First-principles data

Formula, Space group, Method, Result
Mg3Br4Cl2, C2/m, r²SCAN+rVV10, unit cell volume 454.3 Å³; number of atoms in the cell 18
WHf2N3, Immm, HSE06, cell volume V (Z = 2) 132.4 Å³